| formula | space group | case | functional | remark | result |
|---|---|---|---|---|---|
| ordered Hf0.5Zr0.5O2 | Pc | Al–Y complex (Al_Zr–Y_Hf), long-range-ordered alloy | PBE0 | the host may rearrange around Al_Zr–Y_Hf(+1); the host may rearrange around Al_Zr(+1) | E_bind (energy cost of separating the pair) for Al_Zr[+] + Y_Hf[0] ⇌ (Al_Zr–Y_Hf)[+] 1.35 eV |
| monoclinic HfO2 | P21/c | S on O's site next to Ta on Hf's site | PBE0 | the host may rearrange around S_O–Ta_Hf(+7); S_O–Ta_Hf(+7) may not be converged; the host may rearrange around S_O(+6); S_O(+6) may not be converged; a level of S_O–Ta_Hf may be missing | E_bind (energy cost of separating the pair) for S_O[6+] + Ta_Hf[+] ⇌ (S_O–Ta_Hf)[7+] -1.17 eV |